Simulation summary

Within GGA-PBE, W2Ni3B5 [Imm2, orthorhombic] is found to have a magnetic moment per formula unit of 0.00 μB.
La2MgFeC [P4/mmm, tetragonal] was studied in r²SCAN, where its net moment equals 0.00 μB/formula unit.
Ca3TiCAs2 [P-6m2] was studied in GGA-PBEsol (remark: not the ground state), where its magnetic moment equals 1.18 μB per formula unit.
ScFePt2 [C2/m, monoclinic] was studied in PBEsol+SOC (remark: another spin order may be lower), where its magnetic moment per formula unit equals 2.79 μB.
Cs2TlRuF6 [Fm-3m, cubic] was studied in r2SCAN+D3(BJ)-ATM, where its net magnetic moment equals 1.0 μB per formula unit.
Nd5Pd2Bi [I4/mcm, tetragonal] was studied in r²SCAN (remark: 4f moments left out), where its net magnetic moment per formula unit equals 0.00 μB.
rock-salt chromium(III) nitride [Fm-3m, cubic] was studied in revPBE+D3 (remark: in its own antiferromagnetic order), where its total spin moment per formula unit equals 0.00 μB.
Ta2Mn3Ge [P6_3/mmc, hexagonal] was studied in r²SCAN, where its net moment equals 0.00 μB per formula unit.